Computed values

compound	space group	theory	spin-spiral stabilization energy relative to the most stable collinear configuration [meV per magnetic atom]	spin-spiral rotation angle per unit length [° per nm]	spin-spiral turn angle between the closest neighbors that turn, measured from collinear alignment [degrees]	share of the cost of twisting the spins removed by exchange frustration [%]
VO<sub>2</sub>	I4<sub>1</sub>/amd	r²SCAN+U	0.0	0	0.00	60